Within MACE-MPA-0 (machine-learned potential), monoclinic ordered Sr0.5Ca1.5GeO4 (Pm) (lattice parameters set to SrCa3Sn2O8 values) is found to have a lowest optical phonon at the zone centre (negative if imaginary) of -190.9 cm⁻¹.

rhombohedral Sb4Se3 (R-3m) was studied in r2SCAN+D3(BJ), where its lowest optical phonon at the zone centre (negative if imaginary) equals 26.78 cm⁻¹.

Within GFN1-xTB (tight binding), monoclinic B3GaN4 (Pm) is found to have a lowest optical phonon at the zone centre (negative if imaginary) of 155.8 cm⁻¹.

rhombohedral CaSe2Zn (R-3m) was studied in HSE, where its lowest optical phonon at the zone centre (negative if imaginary) equals 64.21 cm⁻¹.

Within HSE, Os3Al (Fm-3m) is found to have a lowest optical phonon at the zone centre (negative if imaginary) of 173.8 cm⁻¹.

Within PET-OMat-S (machine-learned potential), hexagonal CuIn2Ni2Pd (P-6m2) is found to have a lowest optical phonon at the zone centre (negative if imaginary) of -69.55 cm⁻¹.

Ba2RhNbO6 (Fm-3m) was studied in r²SCAN, where its lowest optical phonon at the zone centre (negative if imaginary) equals 124.6 cm⁻¹, its mean lattice thermal conductivity at 300 K equals 10.43 W/(m K) and its mean lattice thermal conductivity at 300 K with a single isotope of each element equals 10.47 W/(m K).

cubic CoIrMgZr (F-43m) (+3% (110) biaxial strain, out-of-plane dimension fixed) was studied in GGA-PBEsol, where its lowest optical phonon at the zone centre (negative if imaginary) equals 144.6 cm⁻¹.